First-principles data

Formula & Symmetry & Case & Method & Result \\
\hline
barium manganese rhodium arsenide (BaMnRhAs2) & I-4m2 & - & DFT (r2SCAN) & volume scaling exponent of the magnetic moment 0.45; K 64.8 GPa \\
Ta2Ru2SiGe & Pm & - & MS1 & mean density of states in a window of roughly ±0.2 eV centred on EF 0.705 states/eV per atom \\
Y3NiPt2Sn3 & P-62m & - & DFT (r2SCAN) & electric field gradient Vzz at Sn 8.49 ×10²¹ V/m²; Sn quadrupolar asymmetry parameter ηQ 0.15 \\
KPF6 & R-3 & electrons & HSE06 + SOC & maximum power factor per unit relaxation time (PF/τ) at 300 K 3.2 ×10¹⁰ W/(m K² s); maximum power factor per unit relaxation time (PF/τ) at 600 K 9.0 ×10¹⁰ W/(m K² s); maximum power factor per unit relaxation time (PF/τ) at 900 K 16 ×10¹⁰ W/(m K² s) \\